Computed values

Q: What does r2SCAN give for MnNiZr (Imma)?
A: The average manganese spin moment with its induced spin polarisation included is 2.7 Bohr magnetons.

Q: What does r2SCAN give for GeIrO₄ (Cmmm)?
A: The average iridium spin moment with its induced spin polarisation included is 0.79 Bohr magnetons.

Task: estimate the r2SCAN result for Cu₂NbO₈SmSr₂ (I4/mcm).
Answer: average copper spin moment with its induced spin polarisation included 0.63 Bohr magnetons

Q: What does r2SCAN give for Rh₃V₂Zn (P4/mmm)?
A: The average vanadium spin moment with its induced spin polarisation included is 0.99 Bohr magnetons.

Task: estimate the r2SCAN result for Ra₂S₄V (P2₁/m) (remark: With all its spins parallel, the crystal lies 25 meV per spin above this order in r2SCAN+rVV10, which is far more than in the model. So its spins don't follow the model, and none of these values can be relied on).
Answer: average vanadium spin moment with its induced spin polarisation included 1 Bohr magnetons

Q: What does r²SCAN+U give for Ca4MnF10 (R-3m)?
A: The average manganese spin moment with its induced spin polarisation included is 5 Bohr magnetons.

Task: estimate the r²SCAN+U+rVV10 result for CrBr2Cl (C2/m).
Answer: average chromium spin moment with its induced spin polarisation included 3 Bohr magnetons

Task: estimate the r²SCAN+U result for Gd2NiPtO6 (P21/c).
Answer: average gadolinium spin moment with its induced spin polarisation included 7 Bohr magnetons and average nickel spin moment with its induced spin polarisation included 2 Bohr magnetons

Task: estimate the r²SCAN+U+rVV10 result for I₅MnRb₂ (I4mm).
Answer: average manganese spin moment with its induced spin polarisation included 4 Bohr magnetons

Q: What does r2SCAN give for Cr₃Cu₂MnO₈ (R-3m)?
A: The average manganese spin moment with its induced spin polarisation included is 3.05 Bohr magnetons and the average chromium spin moment with its induced spin polarisation included is 2.65 Bohr magnetons.

Q: What does r²SCAN+rVV10 give for K₄S₄V (P4₂/nmc)?
A: The average vanadium spin moment with its induced spin polarisation included is 1 Bohr magnetons.

Task: estimate the r2SCAN result for BaAgW2O8 (P-1).
Answer: average silver spin moment with its induced spin polarisation included 0.74 Bohr magnetons

Q: What does r2SCAN give for KNi2S2 (I4/mmm)?
A: The average nickel spin moment with its induced spin polarisation included is 1.39 Bohr magnetons.

Q: What does r2SCAN give for CuMnSe₂Tl (I-4m2)?
A: The average manganese spin moment with its induced spin polarisation included is 4.79 Bohr magnetons.

Task: estimate the r2SCAN result for La3Sc4Ga4 (Immm).
Answer: average scandium spin moment with its induced spin polarisation included 0.56 Bohr magnetons

Q: What does r2SCAN give for Ca₂N₂Rh (I4/mmm)?
A: The average rhodium spin moment with its induced spin polarisation included is 0.93 Bohr magnetons.

Q: What does r²SCAN+U give for Ag₂F₇FeMg weberite?
A: The average iron spin moment with its induced spin polarisation included is 5 Bohr magnetons.

Q: What does r²SCAN+rVV10 give for AgCl₈Na₂Sn (P-1)?
A: The average silver spin moment with its induced spin polarisation included is 1 Bohr magnetons.

Q: What does r²SCAN+U+rVV10 give for Br₃V (P-1)?
A: The average vanadium spin moment with its induced spin polarisation included is 2 Bohr magnetons.

Task: estimate the r²SCAN+U result for CrO₄V (P2₁).
Answer: average chromium spin moment with its induced spin polarisation included 3 Bohr magnetons

Task: estimate the r2SCAN result for CaMnOS (P63mc).
Answer: average manganese spin moment with its induced spin polarisation included 5 Bohr magnetons

Q: What does r²SCAN+rVV10 give for Rb2CoPt2Se4 (C2/m)?
A: The average cobalt spin moment with its induced spin polarisation included is 1 Bohr magnetons.

Q: What does r²SCAN+U+rVV10 give for Cl₄FeNa (P2₁2₁2₁)?
A: The average iron spin moment with its induced spin polarisation included is 5 Bohr magnetons.

Task: estimate the r²SCAN+U result for Br₂EuH₆N₂ (C2/m).
Answer: average europium spin moment with its induced spin polarisation included 6.99 Bohr magnetons

Task: estimate the r²SCAN+rVV10 result for C₂₄H₂₄Cl₆Cu₂N₄O₈ (P-1).
Answer: average copper spin moment with its induced spin polarisation included 1 Bohr magnetons

Q: What does r²SCAN+U+rVV10 give for C2H6MnO6S (Fddd)?
A: The average manganese spin moment with its induced spin polarisation included is 5 Bohr magnetons.

Task: estimate the r2SCAN result for AgIO₆Rh (P-31c).
Answer: average rhodium spin moment with its induced spin polarisation included 0.94 Bohr magnetons

Q: What does r2SCAN give for CoPaO4 (P4/nbm)?
A: The average cobalt spin moment with its induced spin polarisation included is 3.89 Bohr magnetons.

Q: What does r²SCAN+rVV10 give for Rb2GdP2S7 (C2)?
A: The average gadolinium spin moment with its induced spin polarisation included is 7 Bohr magnetons.

Task: estimate the r2SCAN result for MgRu2Sn (Fm-3m).
Answer: average ruthenium spin moment with its induced spin polarisation included 0.25 Bohr magnetons

Task: estimate the r2SCAN result for Cr₃IrNb₂ (P6₃/mmc) (remark: The state that began with all its spins parallel has lost its moments, and lies 46 meV per spin above this order in r2SCAN, which is far less than parallel spins do in the model. So its spins don't follow the model, and none of these values can be relied on).
Answer: average chromium spin moment with its induced spin polarisation included 1.31 Bohr magnetons

Q: What does r2SCAN give for CoHoSi (Pnma) (remark: The state that began with all its spins parallel has moments of quite other sizes, and lies 29 meV per spin above this order in r2SCAN, which is far less than in the model. So its spins don't follow the model, and none of these values can be relied on)?
A: The average cobalt spin moment with its induced spin polarisation included is 0.74 Bohr magnetons.